Simulation summary

AlBAs2 [P-3m1]; r²SCAN+rVV10; volume of the unit cell (8 atoms): 126.8 Å³; volume per atom: 15.85 Å³
Mg2Cd3HgTe6 [Cm, #8]; PBE; volume of the unit cell (Z = 2): 857.9 Å³
Cd3MgO4 [Pmmm, #47]; mBEEF; volume of the unit cell: 99.85 Å³; number of atoms in the cell: 8
Y6MoO12 [R-3]; MACE-MPA-0+D3(BJ) (machine-learned potential); volume of the unit cell (hexagonal axes): 780.4 Å³; number of atoms in the cell: 57
MoPt4 [I4/m]; HSE06; volume of the unit cell (Z = 2): 150.0 Å³
W3NbMo2Ru3Ni3 [P-1, #2]; PET-OMat-S (machine-learned potential); volume of the unit cell (Z = 1): 171.0 Å³
Ta3VPt4 [I4/mmm, #139]; PBEsol; volume of the unit cell: 246.2 Å³; number of formula units Z: 2
YBiFeCrO6 [Pc, #7]; HSE06; volume of the unit cell: 227.8 Å³; number of formula units Z: 2
MnGa4 [Im-3m]; revPBE+D3; volume of the unit cell (Z = 2): 168.8 Å³
Ta4SiSb2 [I4/mcm, #140]; r2SCAN; volume of the unit cell: 529.2 Å³; number of atoms in the cell: 28
CrSiB [Cmcm, #63]; r2SCAN; volume of the unit cell: 113.3 Å³; number of atoms in the cell: 12; volume per atom: 9.440 Å³
Sr2CdWO6 [P21/c, #14]; HSE06; volume of the unit cell: 272.8 Å³; number of formula units Z: 2; volume per atom: 13.64 Å³
ZnCd2F2Br4 [P4/mmm, #123]; LDA; volume of the unit cell: 472.5 Å³; number of atoms in the cell: 18
Sr3SnSe4 [Fmm2]; r²SCAN+rVV10; volume of the unit cell: 960.6 Å³; number of atoms in the cell: 32; volume per atom: 30.02 Å³
K2Na2BeP2 [C2/m, #12]; r2SCAN; volume of the unit cell: 397.5 Å³; number of formula units Z: 2
LaYAl2O6 [P21/m, #11]; r2SCAN; volume of the unit cell (Z = 2): 211.6 Å³
ThCd2 [P6/mmm, #191]; r2SCAN; volume of the unit cell (Z = 1): 76.28 Å³
Sr2TaN3 [C2/c, #15]; SevenNet-l3i5 (machine-learned potential); volume of the unit cell: 872.7 Å³; number of formula units Z: 8
Be3P2 [P42/nmc, #137]; HSEsol; volume of the unit cell: 517.6 Å³; number of atoms in the cell: 40
Cu2ZnNiO4 [P2/c, #13]; r²SCAN+U; volume of the unit cell: 156.8 Å³; number of atoms in the cell: 16
Ba2YInSe5 [Cmc21, #36]; r²SCAN+rVV10; volume of the unit cell (36 atoms): 1070 Å³
Na9Fe3S8 [Cm, #8]; r2SCAN; volume of the unit cell (40 atoms): 900.8 Å³
Sc2NiAs [Amm2, #38]; PET-OMat-S (machine-learned potential); volume of the unit cell: 142.8 Å³; number of atoms in the cell: 8
BaSbO3 [R-3]; r2SCAN; volume of the unit cell (hexagonal axes, Z = 6): 457.8 Å³; volume per atom: 15.26 Å³